1. NiAuBi2 [P-3m1], (10-11) surface, ending in half a plane of Ni over Bi: r2SCAN mean of the two principal surface stresses (tension positive) 0.2 N/m
2. Be2ZnSe3 [Cc]: r2SCAN (remark: signs depend on the cell's orientation) nonlinear optical coefficient d33 9.22 pm/V, nonlinear optical coefficient d11 -6.95 pm/V, nonlinear optical coefficient d12 6.60 pm/V, nonlinear optical coefficient d31 -4.73 pm/V, nonlinear optical coefficient d32 -4.65 pm/V, nonlinear optical coefficient d13 0.14 pm/V
3. PuCd3O6 [P-1]: r²SCAN+U distance to the convex hull 60 meV/atom, density 7.69 g cm⁻³
4. RbH3S2O8 [P2_1/c]: r²SCAN shifted to the HSE06 gap refractive index at 589 nm for light polarized at 42° to a 1.50, b-axis refractive index at 589 nm 1.53, refractive index (589 nm, 38° from c) 1.54
5. zinc-blende BeS: TDDFT on the F centre (PBE0, in an embedded cluster) mean F-center absorption energy (TDDFT) 3.05 eV, position of the lowest-energy component of the F-center band from time-dependent DFT 3.05 eV, F-center band splitting (TDDFT) 0.00 eV
6. Cu4AuAg [C2/m], 2:2 superlattice: r2SCAN mean Au–neighbor distance (12 nearest neighbors) 2.694 Å, mean Ag–neighbor distance (12 nearest neighbors) 2.694 Å
7. Mn5Si2O10 [P2_1/c]: HSE06 theoretical direct gap Eg^dir 2.86 eV
8. CuAu2Te4 [C2/m]: r2SCAN E_f 0.02 eV/atom
9. Pt6HfSc [P6_3/mmc]: r²SCAN, from the optical spectrum conduction-electron plasma energy 3.65 eV
10. SnSc3Te2 [C2/m]: r²SCAN+rVV10 shortest Sc–Sn distance 2.87 Å, shortest Sc–Te distance 2.93 Å
11. FeMn2 [C2/c]: PET-OMat-S (machine-learned potential) min. optical phonon freq. at Γ (imag. as negative) 149.9 1/cm
12. Rh6YbP4 [P-6]: r2SCAN K 180 GPa
13. Pt6Ba2BSb [R-3m]: r2SCAN ε1 at 633 nm -2.1, absorptive part ε2 of the complex permittivity for 633 nm light 18
14. MnFeB [Fmmm]: revTPSS E_f -0.38 eV/atom
15. AgTcCl6 [C2/m]: HSE06 theoretical direct gap Eg^dir 1.02 eV
16. PtPdRhNi [I-4m2]: r2SCAN elastic stiffness constant C11 296 GPa, elastic stiffness constant C12 192 GPa, elastic stiffness constant C13 177 GPa, elastic stiffness constant C33 311 GPa, elastic stiffness constant C44 125 GPa, elastic stiffness constant C66 137 GPa